DFT results

Compound & Space group & Case & measured & Method & Result \\
\hline
SbNSe & P2$_1$/c & - & - & r2SCAN+SOC & magnitude of the valence-band spin splitting 0.00 meV; VB spin-splitting coefficient α 0.00 eV Å; SOC-induced conduction-band spin splitting 0.00 meV; SOC-induced spin-splitting parameter α (conduction band) 0.00 eV Å \\
LiCaRuGa$_3$ & R3m & - & - & r2SCAN & volume 17.5 Å^3/atom \\
BePbS$_2$ & Pmc2$_1$ & - & - & r2SCAN & m$_e$* 0.56 mₑ \\
CdZn4Se5 & R3m & electrons & - & r2SCAN+SOC & thermoelectric power at 900 K and a carrier density of 1e+18 cm⁻³ -372 μV/K; thermoelectric power at 900 K and a carrier density of 1e+19 cm⁻³ -188 μV/K; thermoelectric power at 900 K and a carrier density of 1e+20 cm⁻³ -61 μV/K \\
orthorhombic silver sulphate & Fddd & - & formation enthalpy -170.5 kcal/mol (II, 298 K) & PBEsol & heat of formation -0.88 eV/atom \\
YMn3Al9 & C2/m & - & - & r2SCAN & bulk elastic modulus 93 GPa \\
LaNiIrGa$_2$ & P4/nmm & - & - & r2SCAN & volume 18.0 Å^3/atom \\
Ti2N & P-3m1 & +2.4% shear strain between [11-20] and [1-100] & - & PBEsol & average DOS within approximately ±0.2 eV of the Fermi level 1.069 states/eV per atom; average electron speed at the Fermi level 2.117 10⁵ m/s; strain energy 3.172 meV atom⁻¹; shear stress 3.643 GPa \\
KZnB3O6 & P-1 & temperature: 300 K & - & r2SCAN & thermal-conductivity-weighted median phonon group velocity 3.0 km/s; median τ$_{ph}$ (heat carriers) 6.4 ps \\
PrScSb & I4/mmm & - & - & PBEsol & lattice parameter a 4.401 Å; unit-cell edge length c 16.49 Å; crystal density 6.399 g/cc; avg. NN distance r$_{NN}$ 3.086 Å \\
Mn$_2$RhAu$_6$ & C2/m & - & - & r2SCAN & log-log slope of magnetic moment versus volume 0.32; bulk modulus 146 GPa \\
RbAu & Pm-3m & - & - & r2SCAN & frequency of the most intense IR-active phonon 71 cm⁻¹; highest infrared intensity among the vibrational modes 64.5 km/mol; sum of IR intensities 64.5 km/mol; wavenumber of the highest-lying longitudinal polar phonon 90 cm⁻¹ \\